[an independent-particle absorption spectrum (r2SCAN, shifted to HSE06's gap)] monoclinic Sb4B2O9 [P2_1], gap: HSE06, wavelength: 589, thickness: 500: calculated optical absorption edge minus bandgap = 0.23 eV, n(589 nm) = 1.71, Δn at 589 nm = 0.178
[an independent-particle absorption spectrum (r2SCAN+rVV10, shifted to HSE06's gap)] orthorhombic Ba2InSbTe5 [Pnma]: calculated optical absorption edge minus bandgap = 0.34 eV, Δn at 589 nm = 0.842, n(589 nm) = 3.88
[an independent-particle absorption spectrum (r2SCAN, shifted to HSE06's gap)] monoclinic LaMnN3 [C2/m]: calculated optical absorption edge minus bandgap = 0.42 eV, Δn at 589 nm = 1.528, n(589 nm) = 3.54
[an independent-particle absorption spectrum (r2SCAN, shifted to HSE06's gap)] monoclinic CuAs2 [P2_1/c], gap: HSE06, wavelength: 589, thickness: 500: calculated optical absorption edge minus bandgap = 0.15 eV, n(589 nm) = 5.11, Δn at 589 nm = 0.889
[r2SCAN+U] double perovskite La2NiMnO6 [P2_1/c], gap: own, wavelength: 413, thickness: 200: calculated optical absorption edge minus bandgap = 0.59 eV, n(413 nm) = 2.28, Δn at 413 nm = 0.064